First-principles data

Q: What does DFT-PBE give for Pb5Sn2S5Se2 (R3m)?
A: The unit cell volume (hexagonal axes) is 1147 Å³ and the number of formula units Z is 3.

Task: estimate the PBE+U result for Cu2CrOF4 (Cmcm).
Answer: unit cell volume 424.3 Å³ and number of formula units Z 4

Task: estimate the DFT (LDA) result for La2ScAlO6 (R-3).
Answer: unit cell volume (hexagonal axes) 348.5 Å³ and number of atoms in the cell 30

Task: estimate the r²SCAN+U result for calcium ferrate(IV) (CaFeO3) (Imma).
Answer: unit cell volume (20 atoms) 214.4 Å³

Q: What does DFT-r2SCAN give for K2HfRuO6 (Fm-3m)?
A: The unit cell volume (Z = 4) is 505.6 Å³.

Q: What does DFT-r2SCAN give for HfAuBe (P-62m)?
A: The unit cell volume is 145.2 Å³ and the number of formula units Z is 3.

Task: estimate the DFT-r2SCAN result for Sc3Nb2C4 (C2/m).
Answer: unit cell volume (18 atoms) 244.6 Å³

Task: estimate the DFT (LDA) result for B2 VRu (Pm-3m).
Answer: unit cell volume 25.70 Å³ and number of atoms in the cell 2

Task: estimate the MACE-MPA-0 (machine-learned potential) result for TiSi5C6 (P3m1).
Answer: unit cell volume 132.3 Å³ and number of formula units Z 1

Q: What does OFR2 give for CdHfNbC (P2/m)?
A: The unit cell volume is 130.1 Å³ and the number of atoms in the cell is 8.

Q: What does revPBE give for wurtzite cadmium selenide (P63mc)?
A: The unit cell volume (Z = 2) is 121.9 Å³ and the volume per atom is 30.48 Å³.

Q: What does DFT-PBEsol give for Co2Al5 (P63/mmc)?
A: The unit cell volume is 377.2 Å³ and the number of atoms in the cell is 28.

Task: estimate the PBE+U result for Na2SnV3O8 (Cc).
Answer: unit cell volume (Z = 4) 674.8 Å³

Task: estimate the r²SCAN+D3(BJ) result for AlSBr (R3m).
Answer: unit cell volume (hexagonal axes) 220.9 Å³ and number of formula units Z 3

Q: What does SevenNet-l3i5 (machine-learned potential) give for ordered CdHg2SnTe3.5S0.5 (I4/mmm)?
A: The unit cell volume (32 atoms) is 931.9 Å³.

Task: estimate the DFT-HSE06 result for SrCuAs (P-6m2).
Answer: unit cell volume (3 atoms) 68.20 Å³ and volume per atom 22.73 Å³

Q: What does optB86b-vdW give for chalcopyrite CuInSe2 (I-42d)?
A: The unit cell volume is 397.8 Å³ and the number of atoms in the cell is 16.

Q: What does DFT (LDA) give for Li2SnF6 (P42/mnm)?
A: The unit cell volume is 193.4 Å³ and the number of atoms in the cell is 18.

Task: estimate the rev-vdW-DF2 result for GeSSe (P3m1).
Answer: unit cell volume (3 atoms) 64.96 Å³ and volume per atom 21.65 Å³

Q: What does DFT-r2SCAN give for Ag2GaBS4 (I-4)?
A: The unit cell volume (16 atoms) is 300.3 Å³.

Task: estimate the DFT-r2SCAN result for LaZr4N5 (I4/m).
Answer: unit cell volume (Z = 2) 264.0 Å³ and volume per atom 13.20 Å³

Task: estimate the rVV10 result for ScBr2Cl (P1).
Answer: unit cell volume (Z = 2) 230.6 Å³ and volume per atom 28.82 Å³

Task: estimate the DFT-PBE result for AgCuNiSn (F-43m).
Answer: unit cell volume 249.8 Å³ and number of atoms in the cell 16

Q: What does r²SCAN+SOC give for ordered Hf0.5Zr0.5ZnCuAl (P-4m2)?
A: The unit cell volume (8 atoms) is 123.3 Å³ and the volume per atom is 15.42 Å³.